Computed values

Ag6Cu6Sb4TeSe12 (I-43m) by r²SCAN+rVV10 → unit cell volume (Z = 2) 1449 Å³
Sr4RuO6 (R-3c) by DFT (r2SCAN) → unit cell volume (hexagonal axes, 66 atoms) 981.8 Å³, volume per atom 14.88 Å³
MoP3 (P21/m) by DFT (r2SCAN) → unit cell volume 132.0 Å³, number of atoms in the cell 8, volume per atom 16.50 Å³
Nb5Mn4Rh (P4/mmm) by PET-OMat-S (machine-learned potential) → unit cell volume 148.4 Å³, number of formula units Z 1